Calculated properties

GeTa4O12 (space group I-4)
functional: DD-r2SCANH with spin-orbit coupling
excess of the least direct gap over the band gap by DD-r2SCANH: 0.14 eV

LiBeAs (space group P4/nmm)
functional: DD-r2SCANH with spin-orbit coupling
excess of the least direct gap over the band gap by DD-r2SCANH: 0.33 eV

Ag$_3$TaTe$_4$ (space group P$\bar{4}$3m)
functional: DD-r2SCANH with spin-orbit coupling
excess of the least direct gap over the band gap by DD-r2SCANH: 0.48 eV